With PBE, we obtain for CsLuS2 in No. 166 a formation energy of -1.80 eV per atom. In experiments on Rb2SiF6 (Fm-3m), the formation enthalpy is -2838 kJ/mol (single crystal, 298 K). With r2SCAN, we obtain for rubidium fluorosilicate in No. 164 (spin-restricted) a formation energy of -3.41 eV per atom. Calculations on K2CuZnTe4 in No. 119 with r2SCAN yield a formation energy of -0.66 eV per atom. Calculations on PbGe2Br3Cl3 in No. 1 with optB86b-vdW yield a formation energy of -0.88 eV per atom. With HSE06, we obtain for ThClF3 in No. 63 a formation energy of -3.75 eV per atom. With PBE, we obtain for KLi2As in No. 225 a formation energy of -0.46 eV per atom. Calculations on Ca6Y2NiGe in No. 38 with r2SCAN yield a formation energy of -0.27 eV per atom. With r²SCAN+rVV10, we obtain for K4Po2Te in R-3m a formation energy of -0.96 eV per atom.